Task: estimate the DFT (r2SCAN) result for monoclinic PtLa2O5 in C2/c, No. 15.
Answer: total magnetic moment 0.00 μB/formula unit